We ran MS0 on NiRhF6 (R-3) ((0001) biaxial strain, ε = +2.4%) and found that its net magnetic moment is 0.38 μB per atom.
We ran r2SCAN on a (20-21)-oriented surface of Zr2Nb2Mn3Fe3Si2 (P-6m2) and found that its surface energy is 2.26 J/m².